Q: What does r²SCAN+rVV10 give for the ZnSnAs2(100) (I-42d)/GaSb(100) (F-43m) interface, coincidence cell 2?
A: The shortest distance across is 2.48 Å.

Task: estimate the r²SCAN+rVV10 and r²SCAN result for AsIn2P in P-4m2, #115.
Answer: largest shear thickness coupling k2 0.0 %, largest clamped film e31f 0.03 C/m² and largest harvesting figure 0 GPa

Task: estimate the r²SCAN+D3(BJ) result for C12H4F4Cl2O2 in P-1.
Answer: hole mass (harmonic mean over directions) 2.222 m_e

Task: estimate the MACE-MPA-0 (machine-learned potential) result for Mo3Ta4 in C2/m, #12.
Answer: bulk modulus 268 GPa

Task: estimate the r²SCAN+U result for sarcopside-type Co3(PO4)2 in P21/c.
Answer: elastic constant (C11) 169 GPa, elastic constant (C12) 62.9 GPa, elastic constant (C13) 78.8 GPa, elastic constant (C22) 207 GPa, elastic constant (C23) 78.3 GPa and elastic constant (C33) 154 GPa

Task: estimate the HSE result for NaO2Y in C2/c, #15.
Answer: calculated least direct gap 5.96 eV and calculated band gap with spin-orbit coupling 5.95 eV

Q: What does r²SCAN give for the (14-50) surface of Ca3Au4 in R-3 (ending in Au over Ca)?
A: The work function is 3.15 eV.

Task: estimate the r²SCAN result for AuMg2Pd in P4/mmm, #123.
Answer: states at the Fermi level 0.30 per eV per atom

Task: estimate the r²SCAN+U result for O13P3V3Zn in P2_1/m, #11.
Answer: electron mass (along a) 39 m_e and electron mass (along b) 50 m_e

Q: What does r²SCAN with HSE06 band edges give for a Co interstitial (Co_i) in O3W in P2_1/c, #14 (in the growth regime where the defect forms most readily) (remark: further charges may be stable)?
A: The formation energy with Fermi level at valence band top (charge +4) is -7.17 eV, the formation energy with Fermi level at valence band top (charge +3) is -6.05 eV, the formation energy with Fermi level at valence band top (charge +2) is -4.75 eV, the formation energy with Fermi level at valence band top (charge +1) is -1.94 eV, the formation energy with Fermi level at valence band top (charge 0) is 0.64 eV and the formation energy with Fermi level at valence band top (charge -1) is 3.54 eV.

Q: What does r²SCAN give for BaGeO3 in P2_12_12_1, #19?
A: The hole mass (along a) is 4.8 m_e, the hole mass (along b) is 5.4 m_e and the hole mass (along c) is 10 m_e.

Task: estimate the r²SCAN+rVV10 result for YSeI in Pmmn.
Answer: barrier to sliding 4.90 meV/Å² and barrier to sliding, at the harder gap if there are two 4.90 meV/Å²

Task: estimate the r²SCAN result for EuGdCuS3 in Cmcm.
Answer: electrons per atom (filled shells, Cu 3d) 9.7, band centre from the valence band top (filled shells, Cu 3d) -3.18 eV, electrons per atom (filled shells, S 3p) 4.7 and band centre from the valence band top (filled shells, S 3p) -4.15 eV

Q: What does r²SCAN give for Mg8IrIn2 in Immm?
A: The elastic constant (C44) is 26.8 GPa, the elastic constant (C55) is 17.7 GPa and the elastic constant (C66) is 48.0 GPa.

Task: estimate the r²SCAN result for a (20-3)-oriented surface of Ag2As4NaSi6Y7 in Cm, #8.
Answer: surface energy 0.88 J/m²

Q: What does r²SCAN give for substitutional Ge on the Si site complexed with substitutional Mg on the Si site (Ge_Si–Mg_Si) in 4H-CSi in P6_3mc, #186?
A: The transition level above valence band (+1/0) is 0.03 eV, the transition level above valence band (0/-1) is 0.44 eV and the transition level above valence band (-1/-2) is 0.93 eV.

Q: What does r²SCAN+rVV10 give for Co2HfTe3 in P2_1/m, #11?
A: The nearest neighbours (Co–Te) is 2.55 Å and the nearest neighbours (Co–Hf) is 2.68 Å.

Q: What does r²SCAN+rVV10 give for K3LiTe6U2 in C2/m, #12?
A: The band centre from the Fermi level (filled shells, Te 5s) is -10.51 eV, the electrons per atom (filled shells, Te 5p) is 4.7 and the band centre from the Fermi level (filled shells, Te 5p) is -2.09 eV.

Task: estimate the r²SCAN result for IrScZn4 in F-43m, #216.
Answer: mean Bader basin volume (Sc) 10.4 Å³, mean Bader basin volume (Ir) 23.5 Å³ and mean Bader basin volume (Zn) 12.8 Å³

Task: estimate the r²SCAN+U result for Bi2CoO6Ti in P2_1/c, #14.
Answer: Neel temperature 7.6 K, mean field temperature 11 K, Curie Weiss temperature -9.5 K, magnon bandwidth 2.1 meV, fastest magnon speed 1.4 km/s and slowest magnon speed 1.1 km/s

Task: estimate the r²SCAN+U result for CoF9Rb3Zn2 in P-3m1, #164.
Answer: quadrupole coupling size (Co) 92.1 MHz and highest NQR line (Co) 19.7 MHz

Q: What does r²SCAN give for NiRh2Ta2 in Cmc2_1, #36?
A: The colour CIELAB (L*) is 75, the colour CIELAB (a*) is 1, the colour CIELAB (b*) is -4 and the colour CIELAB (C*) is 4.

Task: estimate the r²SCAN+rVV10 result for Bi2Se4Sn in R-3m, #166 (remark: without LO-TO splitting).
Answer: highest zone-center phonon frequency 179 cm⁻¹

Task: estimate the PBEsol+SOC result for TiSi5C6 in P3m1.
Answer: calculated smallest direct gap 1.454 eV